Formula, Symmetry, System, Functional, Result
Fe4Co3, R3m, -, r2SCAN, energy above the convex hull 66 meV per atom; cohesive energy 4.83 eV per atom; total density of states (TDOS) at EF 0.45 per eV per atom; band value of the electronic specific heat coefficient 7.49 mJ/(mol K²); theoretical density 8.34 g/cm³
Pd5Ge2, C2/c, -, "r2SCAN, harmonic, at constant volume", harmonic phonon specific heat Cph at 298 K using the r2SCAN functional 167.3 J/(mol K)
ZnSnAsP, I212121, -, r2SCAN, phonon entropy Sph(50 K) 16.0 J/(mol K); phonon entropy Sph(100 K) 45.2 J/(mol K); phonon entropy Sph(200 K) 95.2 J/(mol K); phonon entropy Sph(298 K) 130.4 J/(mol K); phonon entropy Sph(600 K) 197.2 J/(mol K); phonon entropy Sph(1000 K) 247.2 J/(mol K)
ScMgCo, Cmcm, -, r2SCAN, energy above the convex hull 71 meV per atom; cohesive energy 3.62 eV per atom; total density of states (TDOS) at EF 0.54 per eV per atom; band value of the electronic specific heat coefficient 3.84 mJ/(mol K²); theoretical density 3.76 g/cm³
La2Pt4GaP3, P-4m2, -, r2SCAN, energy above the convex hull 109 meV per atom; cohesive energy 5.47 eV per atom; total density of states (TDOS) at EF 0.36 per eV per atom; band value of the electronic specific heat coefficient 8.6 mJ/(mol K²); theoretical density 11.11 g/cm³; heat of formation with spin-orbit effects included -1.098 eV per atom
BaLaSbO5, P21/c, -, "PET-OMat, harmonic, at constant volume, on a structure that the potential relaxed and DFT didn't", "constant-volume heat capacity CV at 298 K (MLIP, harmonic approximation) 164.8 J/(mol K)"
LaYPd5Si2, P4/mmm, -, r2SCAN, energy above the convex hull 37 meV per atom; cohesive energy 5.13 eV per atom; total density of states (TDOS) at EF 0.34 per eV per atom; band value of the electronic specific heat coefficient 7.29 mJ/(mol K²); theoretical density 8.48 g/cm³
V2P2O7, C2/c, element: V, "harmonic phonons in HSE06 (as a correction to r2SCAN's, with PBEsol+U's Born charges)", HSE06 ratio of the top to the bottom of the first phonon gap (1 if gapless) 1.04; HSE06 zero-point energy 93.1 meV per atom; vibrational entropy at 298 K (HSE06) 170 J/(mol K); HSE06 harmonic constant-volume heat capacity CV at 298 K 178 J/(mol K); mean vibration frequency ⟨ω⟩ of vanadium atoms at the HSE06 level 231 cm-1; V mean force constant ⟨F⟩ from HSE06 187 N/m